compound	symmetry	case	theory	remark	result
GaZnON	Pca2_1	Ga on the Zn site	HSE06	-	transition level above valence band (+1/0) 2.65 eV; transition level below conduction band (+1/0) 0.03 eV
ZnNi2Ge3	R-3m	(0001) slab	the study of adsorption in BEEF-vdW (on RPBE's structures)	-	spread of the adsorption energy of CO over BEEF-vdW's ensemble 0.13 eV
Cu2NiPS4	I-4	-	r2SCAN	-	elastic constant (C16) -0.8 GPa
CoK2F6	Fm-3m	-	r2SCAN+U	-	effective density of valence states at 300 K 9.9e+20 per cm³; distance to the next valence band of its spin 0.01 eV; distance to the valence top of the other spin 0.43 eV
HfSnS4	P3m1	+3% uniaxial strain along [1-100]	HSE06+D3	-	lowest optical phonon at the zone centre (negative if imaginary) 17.19 cm⁻¹
Al2Au6Ge	C2/m	-	r2SCAN	-	states at the Fermi level per eV per atom of its element (Au 5d) 0.079; states at the Fermi level per eV per atom of its element (Al 3p) 0.36; states at the Fermi level per eV per atom of its element (Ge 4s) 0.053; states at the Fermi level per eV per atom of its element (Ge 4p) 0.40
Pd9Nb2Sc	I4/mmm	-	r2SCAN	-	unscreened plasma energy of free electrons 3.62 eV; least unscreened plasma energy over polarisations 2.87 eV; lowest plasmon 9.55 eV; sunlight absorbed by an opaque piece 43 %; daylight through a 10 nm film 13 %; width of hyperbolic range 0.00 eV
AgRu2Sc8	Imm2	-	r2SCAN	-	elastic constant (C44) 14.9 GPa; elastic constant (C55) 22.9 GPa; elastic constant (C66) 34.4 GPa
ZnAu2GeS4	Pmn2_1	-	PBEsol	-	formation energy -0.25 eV/atom
ordered Mg4In0.5Ga2.5	I-4	-	r2SCAN	-	resistivity times mean free path along worst axis 16.9 ×10⁻¹⁶ Ω m²
Fe4Co3	R-3m	-	r2SCAN	-	interband ε2 (0.5 eV) 36; interband ε2 (0.75 eV) 21; interband ε2 (1 eV) 16; interband ε2 (1.25 eV) 17; interband ε2 (1.5 eV) 17; interband ε2 (2 eV) 16
InNi4Ti5	P4/m	-	r2SCAN	-	states at the Fermi level per eV per atom of its element (Ti 3d) 0.98; states at the Fermi level per eV per atom of its element (Ni 3d) 0.35; states at the Fermi level per eV per atom of its element (In 5s) 0.022; states at the Fermi level per eV per atom of its element (In 5p) 0.31
Mo2GaAgO8	P-3m1	-	r2SCAN	-	distance to the next valence band 0.00 eV
VAuK2Se4	Fddd	-	r2SCAN+rVV10	-	mean Bader basin volume (K) 21.6 Å³; mean Bader basin volume (Au) 26.0 Å³; mean Bader basin volume (V) 10.5 Å³; mean Bader basin volume (Se) 35.4 Å³
Al2ZnS4	P-3m1	-	vdW-DF	doubtful: it includes the strain energy of another functional's geometry	formation energy -1.10 eV/atom
Rb2Si4O9	C2/m	-	r2SCAN	-	calculated least direct gap 4.73 eV
VMnAs2	Pmc21	-	r2SCAN	-	volume 16.5 Å³/atom
MnH3C7O3	P-1	-	r2SCAN+rVV10	-	electrons per atom (filled shells, Mn 3d) 5.9; band centre from the valence band top (filled shells, Mn 3d) -1.51 eV; electrons per atom (filled shells, H 1s) 0.6; band centre from the valence band top (filled shells, H 1s) -6.42 eV; electrons per atom (filled shells, C 2p) 2.5; band centre from the valence band top (filled shells, C 2p) -5.17 eV
GaAs(001) covered by HfAl3	-	-	r2SCAN with HSE06 band edges	this method failed its lab check	electron barrier 0.18 eV; hole barrier 1.05 eV
WTiMnO6	P-31c	-	r2SCAN+U	-	distance to the next valence band of its spin 0.04 eV
AlCdAgTe3	Cm	(010) slab, d_slab = 4.4 Å	r2SCAN+D4	-	surface energy 0.32 J/m2
V2CaO6	C2/m	vacant O site, site multiplicity 4, Wyckoff letter i, coordinates 0.09, 0, 0.73	r2SCAN with HSE06 band edges	further charges may be stable	zero phonon line (electron capture at charge +2) 2.26 eV; relaxation energy (electron capture at charge +2) 1.00 eV; mean phonon energy (electron capture at charge +2) 49 meV; lower bound on the Huang Rhys factor (electron capture at charge +2) 20.4; classical barrier to nonradiative capture (electron capture at charge +2) 0.39 eV; emission peak if radiative (electron capture at charge +2) 1.26 eV
Co4YB4	P4_2/n	-	r2SCAN	-	shear modulus 124 GPa; Young's modulus 314 GPa; Poisson ratio 0.27; density 6.78 g/cm³; hydrostatic bulk modulus 223 GPa; universal anisotropy index 0.27
K3GaO3	C2/m	-	r2SCAN	-	nearest neighbours (Ga–O) 1.83 Å; nearest neighbours (K–O) 2.54 Å